Calculated properties

## BaZnSe2 in Pnma
r²SCAN results
net magnetic moment: 0.00 μB/formula unit

## TiMn2 Laves phase
BLYP results
total magnetic moment: 0.5 μB/formula unit

## CaAg2V2O7 in I4/mmm
PBE+U results
net moment: 0.00 μB per formula unit

## CsBeTaO4 in F-43m
r²SCAN results
net moment per formula unit: 0.00 μB

## BaSrTbBiO6 in F-43m
r²SCAN results
remark: 4f moments left out
magnetic moment: 0.00 μB per formula unit

## Ba3NbO6 in P1
r²SCAN results
remark: the magnetic order is undecided
total magnetic moment: 1.0 μB/formula unit

## CuCrAs2S6 in C2
r²SCAN+rVV10 results
remark: the magnetic order is undecided
magnetic moment: 0.00 μB per formula unit

## CsCl-type UAs
r²SCAN results
total spin moment: 2.93 μB per formula unit

## CsTiCl3 in P63/mmc
vdW-DF-cx results
remark: doubtful: the k-mesh, or the interpolation on it, may be too coarse; other calculations of this phase find no net moment
total spin moment: 1.17 μB per formula unit

## Zr2FeZn in P4/mmm
optB88-vdW results
net moment: 0.42 μB/formula unit

## MgMoCo in Pnma
r²SCAN results
net magnetic moment: 0.00 μB/formula unit

## CaBi4O8 in P-1
r²SCAN results
net magnetic moment: 0.00 μB per formula unit

## MnFe2Nb2O8 in C2/c
PBE+U results
total spin moment per formula unit: 0.00 μB

## TaNb3Co8Al4 in Pm-3m
r²SCAN results
remark: another spin order may be lower
magnetic moment per formula unit: 8.0 μB

## RbCdAs in P4/nmm
r²SCAN+rVV10 results
magnetic moment per formula unit: 0.00 μB

## SrAuBi in P4/nmm
r²SCAN+rVV10 results
magnetic moment: 0.00 μB per formula unit

## K2LiMn3F12 in C2/m
r²SCAN results
remark: another spin order may be lower
net magnetic moment: 4.00 μB/formula unit

## ZrRh2 in Fd-3m
r²SCAN results
net moment: 0.00 μB/formula unit

## RuCo4Ni3 in Pmmm
r²SCAN results
remark: another spin order may be lower
total spin moment: 10.93 μB/formula unit

## Mg3GaN in Pm-3m
r²SCAN results
net moment: 0.00 μB per formula unit

## TiFe2Zn in P4/mmm
r²SCAN+rVV10 results
remark: doubtful
magnetic moment: 3.07 μB/formula unit

## SrCaFeSnO6 in F-43m
PBEsol+U+SOC results
net moment: 4.07 μB per formula unit

## CrS in P63/mmc
BLYP results
remark: not the ground state
magnetic moment: 3.66 μB per formula unit

## AlBN2 in R-3m
HSE06 results
total spin moment per formula unit: 0.00 μB